We ran r²SCAN on monoclinic PdRuSi<sub>2</sub> in No. 4 and found that its magnetic moment is 0.00 μB/formula unit.

We ran r2SCAN+U on monoclinic Ti<sub>2</sub>O<sub>2</sub>F in No. 15 and found that its magnetic moment is 0.00 μB/formula unit.